NbTi₅ in Pmm2
functional: GGA-PBEsol
cell volume V: 99.83 Å³
number of atoms in the cell: 6
volume per atom: 16.64 Å³

GaCo₂Gd in Pmma
functional: r2SCAN meta-GGA
unit cell volume (Z = 2): 132.7 Å³
volume per atom: 16.59 Å³

ordered Ti₄Sn₀.₅Ge₀.₅N₂O in Imm2
functional: GGA-PBEsol
unit cell volume: 365.2 Å³
number of atoms in the cell: 32
volume per atom: 11.41 Å³

Cu₆AuGe in P6̄m2
functional: r²SCAN+rVV10
unit-cell volume: 101.2 Å³
number of atoms in the cell: 8
volume per atom: 12.65 Å³

NiAs-type NiBi in P63/mmc
functional: r²SCAN+SOC
cell volume V (Z = 2): 77.11 Å³
volume per atom: 19.28 Å³

CoTe₃ in P2₁/c
functional: r²SCAN+rVV10
unit cell volume: 382.1 Å³
number of atoms in the cell: 16

ZnAuNiPd in P4₂22
functional: PET-OMat-S (machine-learned potential)
unit-cell volume: 230.4 Å³
number of formula units Z: 4

Ru₂NiZrB in P4/mmm
functional: r2SCAN meta-GGA
cell volume: 65.75 Å³
number of atoms in the cell: 5

AgNi in P4/mmm
functional: SevenNet-0 (machine-learned potential)
conventional cell volume: 28.39 Å³
number of atoms in the cell: 2
volume per atom: 14.20 Å³

Li₂GeP₂ in I4̄2d
functional: r²SCANh
cell volume: 373.0 Å³
number of atoms in the cell: 20
volume per atom: 18.65 Å³

Ga₅As₃Te₃ in Cm
functional: r2SCAN meta-GGA
volume of the conventional unit cell (22 atoms): 582.3 Å³

KN₃H in P1
functional: HSEsol
unit cell volume (40 atoms): 693.2 Å³
volume per atom: 17.33 Å³

Ge₂MoN₄ in P6̄m2
functional: r²SCANh
unit cell volume: 322.3 Å³
number of formula units Z: 4

TmAl3C3 in P63/mmc
functional: HSE06 hybrid DFT
volume of the conventional unit cell (Z = 2): 170.7 Å³

SrCr2B6 in Immm
functional: r2SCAN meta-GGA
volume of the conventional unit cell: 173.9 Å³
number of formula units Z: 2

RbCdF2Cl in P4mm
functional: MS-PBEl
unit cell volume: 123.5 Å³
number of atoms in the cell: 5

B₂CSe in I4̄2d
functional: GGA-PBEsol
conventional cell volume: 155.3 Å³
number of formula units Z: 4

KScPb2S6 in Amm2
functional: r2SCAN meta-GGA
unit cell volume: 625.1 Å³
number of formula units Z: 2

Cd₃ZnLi₄As₄ in P4̄3m
functional: PET-OMAD-S (machine-learned potential)
volume of the unit cell: 232.3 Å³
number of formula units Z: 1

β-mercuric sulfide
functional: PET-OMAD-S (machine-learned potential)
conventional cell volume: 202.6 Å³
number of atoms in the cell: 8
volume per atom: 25.32 Å³

CuNi in C2/m
functional: GGA-PBEsol
cell volume V (8 atoms): 86.52 Å³

WSe3 in Pbcm
functional: HSE06 hybrid DFT
unit cell volume (Z = 4): 744.2 Å³
volume per atom: 46.51 Å³

CsCuF2 in R-3m
functional: GGA-PBE
unit-cell volume (hexagonal axes): 218.1 Å³
number of formula units Z: 3

Mo₂Tl₃Cl₉ in R3m
functional: r²SCAN+U
conventional cell volume (hexagonal axes, 42 atoms): 1171 Å³